Computed values

- GaCaF₅ in C2/c, #15: r2SCAN mean net atomic charge of Ca from Bader analysis 1.72 e, mean net atomic charge of Ga from Bader analysis 2.22 e, mean net atomic charge of F from Bader analysis -0.79 e
- MgCaTl₂Cl₆ in C2/m, #12: r2SCAN+rVV10 mean net atomic charge of Tl from Bader analysis 0.78 e, mean net atomic charge of Ca from Bader analysis 1.59 e, mean net atomic charge of Mg from Bader analysis 1.75 e, mean net atomic charge of Cl from Bader analysis -0.82 e
- TaBe12 in I4/mmm: r2SCAN mean net atomic charge of Ta from Bader analysis 0.47 e, mean net atomic charge of Be from Bader analysis 0.94 e
- Pd₃Rh₃Nb₂ in Pmmm, #47: r2SCAN mean net atomic charge of Nb from Bader analysis 1.50 e, mean net atomic charge of Rh from Bader analysis -0.51 e, mean net atomic charge of Pd from Bader analysis -0.48 e
- ZnV₃O₁₃P₃ in P2₁, #4: r2SCAN+U mean net atomic charge of Zn from Bader analysis 1.46 e, mean net atomic charge of V from Bader analysis 2.02 e, mean net atomic charge of P from Bader analysis 3.89 e, mean net atomic charge of O from Bader analysis -1.48 e
- LuCuSi in P63/mmc: r2SCAN mean net atomic charge of Lu from Bader analysis 1.68 e, mean net atomic charge of Cu from Bader analysis -0.65 e, mean net atomic charge of Si from Bader analysis -1.03 e
- TaAl3 in Pmmn: r2SCAN mean net atomic charge of Ta from Bader analysis -1.29 e, mean net atomic charge of Al from Bader analysis 0.43 e
- Rh₁₂CoMn₃ in P4/mmm, #123: r2SCAN mean net atomic charge of Mn from Bader analysis 0.92 e, mean net atomic charge of Co from Bader analysis 0.51 e, mean net atomic charge of Rh from Bader analysis -0.27 e
- Pt₄MgSr₂Si₃ in P-4m2, #115: r2SCAN mean net atomic charge of Sr from Bader analysis 1.41 e, mean net atomic charge of Mg from Bader analysis 1.56 e, mean net atomic charge of Pt from Bader analysis -1.56 e, mean net atomic charge of Si from Bader analysis 0.63 e
- CdPoAt in C2/m, #12: r2SCAN+rVV10 mean net atomic charge of Cd from Bader analysis 0.56 e, mean net atomic charge of Po from Bader analysis -0.17 e, mean net atomic charge of At from Bader analysis -0.39 e
- ZnCuSb in F-43m, #216: r2SCAN mean net atomic charge of Cu from Bader analysis -0.21 e, mean net atomic charge of Zn from Bader analysis 0.39 e, mean net atomic charge of Sb from Bader analysis -0.18 e
- AlIn₂BiSe₆ in C2/c, #15: r2SCAN+rVV10 mean net atomic charge of Bi from Bader analysis 1.18 e, mean net atomic charge of In from Bader analysis 1.17 e, mean net atomic charge of Al from Bader analysis 2.20 e, mean net atomic charge of Se from Bader analysis -0.95 e
- ScLi₃I₆ in C2, #5: r2SCAN+rVV10 mean net atomic charge of Li from Bader analysis 0.91 e, mean net atomic charge of Sc from Bader analysis 1.82 e, mean net atomic charge of I from Bader analysis -0.76 e
- Al₂GaRbBr₈ in R-3, #148: r2SCAN+rVV10 mean net atomic charge of Rb from Bader analysis 0.88 e, mean net atomic charge of Ga from Bader analysis 0.72 e, mean net atomic charge of Al from Bader analysis 2.36 e, mean net atomic charge of Br from Bader analysis -0.79 e
- Mg₃Sb₂ in R-3c, #167: r2SCAN+rVV10 mean net atomic charge of Mg from Bader analysis 1.56 e, mean net atomic charge of Sb from Bader analysis -2.34 e
- SnRh₂Sr in P6₃/mmc, #194: r2SCAN mean net atomic charge of Sr from Bader analysis 1.39 e, mean net atomic charge of Rh from Bader analysis -0.80 e, mean net atomic charge of Sn from Bader analysis 0.21 e
- C₉H₆O₂ in P-1, #2: r2SCAN+rVV10 mean net atomic charge of C from Bader analysis 0.14 e, mean net atomic charge of O from Bader analysis -1.24 e
- ZrMnBa₂S₅ in Cmc2₁, #36: r2SCAN+rVV10 mean net atomic charge of Ba from Bader analysis 1.48 e, mean net atomic charge of Mn from Bader analysis 1.17 e, mean net atomic charge of Zr from Bader analysis 2.20 e, mean net atomic charge of S from Bader analysis -1.27 e
- TlMgRu2O8 in C2/m: r2SCAN mean net atomic charge of Tl from Bader analysis 0.92 e, mean net atomic charge of Mg from Bader analysis 1.78 e, mean net atomic charge of Ru from Bader analysis 2.21 e, mean net atomic charge of O from Bader analysis -0.89 e
- NiMnZr in Imma, #74: r2SCAN mean net atomic charge of Zr from Bader analysis 1.25 e, mean net atomic charge of Mn from Bader analysis -0.24 e, mean net atomic charge of Ni from Bader analysis -1.01 e
- Ga₂MoNb₂ in P4/mbm, #127: r2SCAN mean net atomic charge of Nb from Bader analysis 0.92 e, mean net atomic charge of Mo from Bader analysis -0.09 e, mean net atomic charge of Ga from Bader analysis -0.88 e
- Sb₃Te₂S in P-3m1, #164: r2SCAN+rVV10 mean net atomic charge of Sb from Bader analysis 0.55 e, mean net atomic charge of Te from Bader analysis -0.37 e, mean net atomic charge of S from Bader analysis -0.90 e
- In₂AuRh₂ in P4/mbm, #127: r2SCAN mean net atomic charge of Rh from Bader analysis -0.56 e, mean net atomic charge of Au from Bader analysis -0.37 e, mean net atomic charge of In from Bader analysis 0.75 e
- InTaTe₂O₈ in Pca2₁, #29: r2SCAN mean net atomic charge of In from Bader analysis 2.05 e, mean net atomic charge of Ta from Bader analysis 3.05 e, mean net atomic charge of Te from Bader analysis 2.45 e, mean net atomic charge of O from Bader analysis -1.25 e